Formula  Symmetry  System  Method  Remark  Result
Li$_2$CrO$_3$  C2/m, monoclinic  -  derived from harmonic phonons (r²SCAN+U, with PBEsol+U's Born charges)  -  r2SCAN+U lattice heat capacity per unit volume at 298 K in the harmonic approximation 3.61 MJ/(m³·K)
PdUO$_4$  I4/mmm, tetragonal  treated as non-magnetic  r²SCAN+rVV10  -  volume 13 Å^3/atom
TaNbO4  Cmmm  -  r²SCAN+rVV10  -  magnetic moment 0.0 μB per atom
CsMn2SnO6  Pm  -  PBE  -  calculated density 4.36 g/cm3; E$_{compound}$ − E$_{competing}$ phases 42 meV per atom; cohesive energy of the solid 4.71 eV/atom
RhCuAl2  Fm-3m  -  PBE  -  lowest Γ-point phonon frequency excluding acoustic modes (imaginary reported as negative) 126.7 1/cm
KBe(BH4)H2  P21  -  PBE  -  formation energy per atom -0.2 eV/atom
rocksalt magnesium sulfide  -  under 10 GPa  HSE06@PBE  -  calculated lowest direct band-gap energy E$_{dir}$ 5.910 eV
Hf3Ti3C4  P3m1  -  PBE  doubtful: it includes the strain energy of another functional's geometry  formation energy per atom -0.7 eV/atom